| crystal | space group | case | theory | result |
|---|---|---|---|---|
| V(PO4)F | C2/c | at 600 K | r2SCAN+U | lattice thermal conductivity κL in the a direction 6.0 W/m-K; phonon thermal conductivity along b 2.6 W/m-K; lattice thermal conductivity along the c axis 5.4 W/m-K |
| wurtzite CdS | P63mc | +0.75% shear strain between [0001] and [1-100] | vdW-DF-cx | E_strain 0.049 meV atom⁻¹; tangential stress 0.087 GPa |
| NbSnS4 | P2/m | in the unit cell of NbPtS4 | HSE06+D3(BJ) | calculated band-gap energy 0.00 eV |
| MnCo4Al2Ga | Pmmm | - | PBEsol | B0 199 GPa |
| BaZnSbTe4 | Pnnm | - | r2SCAN+rVV10 | E_form -0.76 eV per atom |
| SrVF6 | P-1 | - | r2SCAN+U | B0 50 GPa |
| Ga5N4P | Imm2 | - | GFN1-xTB (tight binding) | B0 85 GPa |
| B2 LaZn | - | (110) face | r2SCAN | E_vac − EF 2.90 eV |